DFT-HSE06 predicts that Ga₂AlInP₄ [Amm2] has a unit cell volume of 347.2 Å³ and a number of atoms in the cell of 16.

vdW-DF-cx predicts that Sc₂N [P6₃mc] has a unit cell volume (Z = 2) of 94.36 Å³.

DFT-PBEsol gives Co₂Pd₃Mn₄ [C2/m] a unit cell volume (18 atoms) of 234.3 Å³.

DFT-PBEsol predicts that high-temperature cubic Ni₃Sn has a unit cell volume (16 atoms) of 199.9 Å³.

r2SCAN+rVV10 gives IrNi₃B₂ [C2/m] a unit cell volume (Z = 4) of 241.9 Å³.

DFT-PBEsol gives CoAlO3 [R-3] a unit cell volume (hexagonal axes, 30 atoms) of 255.0 Å³.

DFT-r2SCAN predicts that CuAuAl₂Te₄ [I4̄] has a unit cell volume of 458.1 Å³ and a number of formula units Z of 2.

DFT-r2SCAN predicts that Cs₇Au₄At [Cm] has a unit cell volume of 1304 Å³ and a number of formula units Z of 2.

DFT-r2SCAN predicts that OsBeGe [I4mm] has a unit cell volume (6 atoms) of 72.72 Å³.

MS-PBEl predicts that Zr₂GeN [P6₃/mmc] has a unit cell volume (Z = 2) of 126.9 Å³.

DFT-r2SCAN gives LiIrPb [Pnma] a unit cell volume (12 atoms) of 226.3 Å³.

rev-vdW-DF2 predicts that BaSr₂Bi₄I₂ [I4/mmm] has a unit cell volume of 668.3 Å³ and a number of formula units Z of 2.

SevenNet-0 (machine-learned potential) predicts that LaFe2Ge2 [I4/mmm] has a unit cell volume (10 atoms) of 177.2 Å³ and a volume per atom of 17.72 Å³.

DFT-r2SCAN gives W₂CuSn [Pmm2] a unit cell volume (Z = 20) of 1433 Å³ and a volume per atom of 17.91 Å³.

DFT-r2SCAN predicts that Ba₂Sr₈Ni [P1̄] has a unit cell volume of 586.9 Å³, a number of atoms in the cell of 11 and a volume per atom of 53.35 Å³.

DFT-r2SCAN gives BaPd₅Ga₂ [Immm] a unit cell volume of 296.5 Å³ and a number of formula units Z of 2.

PET-OMat-S (machine-learned potential) predicts that BaCaZnMg [F4̄3m] has a unit cell volume of 522.1 Å³ and a number of atoms in the cell of 16.

DFT (LDA) predicts that orthorhombic CaTiO3 [Pnma] has a unit cell volume (Z = 4) of 214.6 Å³.

DFT-PBEsol gives WMoSi [F4̄3m] a unit cell volume of 207.7 Å³ and a number of formula units Z of 4.

DFT-r2SCAN predicts that BaPaTaO₆ [P312] has a unit cell volume of 154.7 Å³ and a number of formula units Z of 1.

DFT-r2SCAN predicts that CuGaOSe [P3m1] has a unit cell volume of 68.07 Å³ and a number of formula units Z of 1.

SCAN+rVV10 gives RuPt [P4/mmm] a unit cell volume (2 atoms) of 27.82 Å³.

PET-MAD-S 1.6 (machine-learned potential) predicts that HfSn₃O₈ [I4̄2m] has a unit cell volume of 272.8 Å³ and a number of atoms in the cell of 24.

DFT-r2SCAN gives CePtBe [Pnma] a unit cell volume of 220.8 Å³ and a number of atoms in the cell of 12.